Simulation summary

PBEsol run on Cd2ZnS3 (Imm2) finished: lowest q = 0 optical phonon frequency ν_opt (minus sign if imaginary) = 54.19 cm^-1, isotropically averaged linear thermal expansion coefficient (TEC) at room temperature = 4.908 ppm/K, heat-capacity-weighted average of the mode Grüneisen parameters at room temperature = 0.588, isobaric heat capacity C_p at room temperature = 138.00 J/(mol K), S(298.15 K) = 204.48 J/(mol K)